Computed values

With DFT-r2SCAN, we obtain for TaCs2F7 [C2/c] a shortest Ta–F bond length of 1.95 Å and a shortest Cs–F bond length of 2.92 Å.